| Crystal | Symmetry | Method | Result |
|---|---|---|---|
| BAl2N2As | P3m1 | DFT-r2SCAN | unit cell volume 140.0 Å³; number of atoms in the cell 12 |
| orthorhombic PbSi₂N₄ | Imma, No. 74 | DFT-PBEsol | unit cell volume (Z = 4) 294.4 Å³ |
| orthorhombic KAuS₅ | Ibam, No. 72 | DFT-PBE | conventional cell volume 1557 Å³; number of formula units Z 8 |
| monoclinic AlCl₃ | C2/m, No. 12 | vdW-DF2 | volume of the unit cell 379.8 Å³; number of atoms in the cell 16 |
| orthorhombic MgGa₈Al₂ | Cmmm, No. 65 | DFT-r2SCAN | conventional cell volume (22 atoms) 401.7 Å³ |
| monoclinic RbGaAl₂Te₅ | Cm, No. 8 | r2SCAN+rVV10 | unit cell volume (Z = 2) 613.3 Å³; volume per atom 34.07 Å³ |
| triclinic PdOsS₃ | P-1, No. 2 | r2SCAN+rVV10 | unit cell volume (Z = 16) 1338 Å³ |
| trigonal LaAl₂Si₂ | P-3m1, No. 164 | DFT-PBEsol | cell volume V 106.2 Å³; number of formula units Z 1; volume per atom 21.25 Å³ |
| orthorhombic InGa₄N₂As₃ | Imm2, No. 44 | DFT-r2SCAN | unit cell volume 368.2 Å³; number of formula units Z 2 |
| ZrAlSb | P4/nmm | r2SCAN+rVV10 | unit cell volume 131.3 Å³; number of atoms in the cell 6 |
| triclinic Cs₈NbMo₃O₁₆ | P-1, No. 2 | r2SCAN+U | volume of the unit cell 1313 Å³; number of atoms in the cell 56 |
| tetragonal Cs₂HgO₂ | I4/mmm, No. 139 | DFT-PBE | unit cell volume (Z = 2) 301.5 Å³ |